Rb<sub>2</sub>BiInBr<sub>6</sub> (#2) by r2SCAN+rVV10 → cell volume (Z = 1) 381.0 Å³
LiInHfBr<sub>6</sub> (#163) by r2SCAN+rVV10 → cell volume 567.4 Å³, number of atoms in the cell 18, volume per atom 31.52 Å³